First-principles data

Calculations on CrAu₄ in #87 with r2SCAN meta-GGA yield a density of 16.35 g/cm³, an energy above competing phases of -5 meV/atom, a cohesive energy of 3.52 eV/atom and a states at Fermi level of 0.25 per eV per atom.
Calculations on Rb₂PdTeSe in #44 with r2SCAN meta-GGA (remark: without LO-TO splitting) yield a highest zone-center phonon of 211 cm-1.
Calculations on NaMgTeI in P3m1 with DD-r2SCANH yield a calculated smallest direct gap of 4.330 eV.
Calculations on C on O's site in Ti3W(PO4)6 in R3 (site 9b at 0.18 0.72 0.83, in the growth that favours it most) with r2SCAN with HSE06 band edges (remark: further charges may be stable) yield a formation energy with Fermi level at valence band top (charge +1) of 3.02 eV, a formation energy with Fermi level at valence band top (charge 0) of 5.88 eV and a formation energy with Fermi level at valence band top (charge -1) of 9.33 eV.
Calculations on Si on Sb's site in BaSb2F12 in P-1 with HSE06 hybrid DFT (remark: further charges may be stable) yield a transition level above valence band (0/-1) of 2.65 eV and a transition level below conduction band (0/-1) of 4.74 eV.
With r2SCAN+rVV10 shifted to the HSE06 gap, we obtain for NaAc5S8 in I-4 a refractive index at long wavelengths of 2.44, an electronic permittivity of 5.94, a refractive index at 589 nm of 2.56, a birefringence at long wavelengths of 0.015, a birefringence at 589 nm of 0.016 and a Abbe number of 15.
With v2-sregTM, we obtain for a thin film exposing the (10-10) face of Sr₅Mg (film thickness ca. 12 Å, Miller–Bravais indices {11-20} in the underlying hexagonal lattice) a work function of 2.64 eV.
With PET-OMAD-S (machine-learned potential), we obtain for double perovskite barium zinc tungstate a shear modulus (Hill average) of 58.34 GPa, a Young's modulus (Hill average) of 153.0 GPa, an elastic constant C11 of 184.2 GPa, an elastic constant C12 of 110.6 GPa, an elastic constant C44 of 79.42 GPa and a Poisson's ratio (Hill average) of 0.311.
With r2SCAN+rVV10 with HSE06 band edges, we obtain for the tetragonal lead titanate (100)/RbLuSe₂(11-20) interface a valence offset (film less substrate) of -1.48 eV and a conduction offset (film less substrate) of -1.27 eV.
Calculations on CsAuAl₂Br₈ in #148 with r2SCAN+rVV10 yield a mean Bader basin volume (Cs) of 38.3 Å³, a mean Bader basin volume (Au) of 23.4 Å³, a mean Bader basin volume (Al) of 5.4 Å³ and a mean Bader basin volume (Br) of 37.7 Å³.
With r2SCAN+rVV10, we obtain for Pt₂Te₃(0001) with a platinum(111) overlayer a work of separation of 1.71 J/m², a shortest distance across of 2.55 Å and a contact potential of 1.11 eV.
Calculations on Ca₃Ag₂In₉ in #71 with r2SCAN meta-GGA yield an absorption of a small sphere in water (400 to 700 nm) of 11 μm²/μm³ and an absorption of a small sphere in water (700 to 1350 nm) of 3.4 μm²/μm³.
Calculations on CdAt2 in R-3m (at 0.5 GPa) with optB88-vdW (remark: without LO-TO splitting) yield a highest zone-center phonon of 120 cm-1.
With r2SCAN meta-GGA, we obtain for HfTa₄Fe₅ in #123 an interband ε2 (3 eV) of 20 and an interband ε2 (5 eV) of 14.
Calculations on Ta₃Ru₂ in #123 with r2SCAN meta-GGA (remark: metallic, and in good metals electrons carry most of the heat) yield a bulk over shear modulus of 4.59, a longitudinal sound speed of 4.60 km/s, a transverse sound speed of 1.89 km/s, a mean sound speed of 2.14 km/s, a Debye temperature of 252 K and a minimum lattice thermal conductivity of 0.73 W/(m K).
With r2SCAN meta-GGA, we obtain for V₆RuCo in #200 a formation energy of -0.22 eV/atom.